Calculated properties

Formula	Space group	Method	Result
RuZrLa$_2$As$_2$O$_2$	P$\bar{4}$m2	TM	unit cell volume (Z = 1) 152.3 Å³
V2OF2	P-3m1	r2SCAN+U	unit cell volume (Z = 1) 57.50 Å³
Pd5Cu	Cmmm	PBEsol	unit cell volume 168.6 Å³; number of formula units Z 2
Rh$_3$V	Pm$\bar{3}$m	PBEsol	unit cell volume (4 atoms) 52.96 Å³; volume per atom 13.24 Å³